{"formula": "orthorhombic Al3CuTi2W10", "sg": "Fmm2", "xc": "EAM (force field)", "mixing energy relative to TiW5Al2 and TiW5Cu2 in the P-4m2 structure [meV per atom]": -2.389}